Formula, Symmetry, Functional, Electronic density of states at the Fermi level N(E_F) [per eV per atom]
tetragonal FePd9Ag2, "P4/mmm, #123", r2SCAN meta-GGA, 0.84